pyrophyllite dehydroxylate (Al$_2$Si$_4$O$_{11}$) was studied in HSE06+D3(BJ), where its cell volume V equals 216.6 Å³ and its number of atoms in the cell equals 17. trigonal Cs$_3$AcTa$_2$O$_8$ (P$\bar{3}$m1, trigonal) was studied in r²SCAN, where its cell volume V equals 313.3 Å³ and its number of formula units Z equals 1. monoclinic Al$_{16}$CrSn$_7$O$_{32}$ (Cm, monoclinic) was studied in r²SCAN, where its cell volume V equals 1543 Å³ and its number of atoms in the cell equals 112. tetragonal Al$_5$P$_4$As (I$\bar{4}$m2, tetragonal) was studied in GFN1-xTB (tight binding), where its cell volume V equals 429.5 Å³, its number of formula units Z equals 2 and its volume per atom equals 21.48 Å³. Within r²SCAN, pyrochlore Yb$_2$Ti$_2$O$_7$ is found to have a cell volume V (88 atoms) of 1006 Å³. Within PBE+D3(BJ), trigonal TiS$_2$ (P$\bar{3}$m1, trigonal) is found to have a cell volume V (Z = 1) of 53.78 Å³. tetragonal Nb$_2$S$_5$ (I4/mmm, tetragonal) was studied in GGA-PBE, where its cell volume V equals 483.6 Å³ and its number of atoms in the cell equals 14. Within GGA-PBEsol, cubic La$_3$Al (Pm$\bar{3}$m, cubic) is found to have a cell volume V of 116.5 Å³ and a number of formula units Z of 1.